crystal; space group; method; remark; result
magnesium cadmium mercury sulfide (MgCdHgS3); P3m1; PBEsol; doubtful; "average electronic part of the relative permittivity 7.038; lattice thermal conductivity (κ_xx + κ_yy + κ_zz)/3 at 300 K 3.337 W/(m K); κ_L perpendicular to c at 300 K 4.168 W/(m K); phonon thermal conductivity along the c-axis at 300 K 1.674 W/(m K); average lattice thermal conductivity of the isotopically pure crystal at 300 K 3.402 W/(m K); long-wavelength index of refraction (isotropic average) 2.653"
ordered Sn0.5Si0.5O2; I41md; PBEsol; -; "average electronic part of the relative permittivity 4.024; long-wavelength index of refraction (isotropic average) 2.006; Δn (n_e − n_o) 0.080"
ZrSiC2; P3m1; PBEsol; doubtful; "average electronic part of the relative permittivity 14.84; long-wavelength index of refraction (isotropic average) 3.852"
barium cadmium fluoride (BaCd3F8); Pm-3m; LDA; -; "average electronic part of the relative permittivity 2.842; long-wavelength index of refraction (isotropic average) 1.686; Δn (n_e − n_o) 0.000"